Computed values

BiCdSbO6 (P312, No. 149) was studied in HSE06 hybrid DFT, where its net magnetic moment equals 0.00 μB per formula unit.